Simulation summary

SrAgZnGa (space group R3m, rhombohedral)
functional: DFT-PBEsol
conventional cell volume (hexagonal axes, 12 atoms): 277.0 Å³

Sr2Si3Al (space group P-6m2, hexagonal)
functional: DFT-r2SCAN
volume of the unit cell: 143.5 Å³
number of atoms in the cell: 6

Na2TlPS4 (space group I-42m)
functional: DFT-r2SCAN
cell volume (16 atoms): 397.9 Å³

Sn4O5F6 (space group C2/m, monoclinic)
functional: r2SCAN+rVV10
cell volume (60 atoms): 749.4 Å³
volume per atom: 12.49 Å³

WP2 (space group Immm, orthorhombic)
functional: MS0
unit-cell volume (12 atoms): 178.0 Å³
volume per atom: 14.83 Å³

Pt5FeZn4 (space group P4/mmm)
functional: PET-OMat-S (machine-learned potential)
cell volume V (10 atoms): 145.1 Å³

Ba4Fe3O7 (space group Immm, orthorhombic)
functional: r2SCAN+U
unit cell volume: 463.1 Å³
number of atoms in the cell: 28
volume per atom: 16.54 Å³

NaLuP2O6 (space group R3, rhombohedral)
functional: SevenNet-l3i5 (machine-learned potential)
remark: doubtful: it relaxed to a cell whose proportions differ from the given one's by over 8%
unit cell volume (hexagonal axes, 30 atoms): 484.7 Å³
volume per atom: 16.16 Å³